Calculated properties

With DFT (r2SCAN), we obtain for CsLiZrS3 (Cmcm) a Li quadrupolar coupling constant CQ (absolute value) of 0.028 MHz, a max. NQR freq. (Li) of 0.015 MHz, an EFG tensor eigenvalue Vzz for Zr of 2.99 ×10²¹ V/m², an asymmetry parameter of the electric field gradient at Zr of 0.64, a Zr quadrupolar coupling constant CQ (absolute value) of 12.7 MHz and a max. NQR freq. (Zr) of 3.58 MHz.
Calculations on monoclinic TiK2Te2S (C2/c) with r²SCAN+rVV10 yield a Ti quadrupolar coupling constant CQ (absolute value) of 16.8 MHz, a max. NQR freq. (Ti) of 3.31 MHz, an EFG tensor eigenvalue Vzz for Te of -8.92 ×10²¹ V/m², an asymmetry parameter of the electric field gradient at Te of 0.96, an EFG tensor eigenvalue Vzz for S of -1.81 ×10²¹ V/m² and an asymmetry parameter of the electric field gradient at S of 0.65.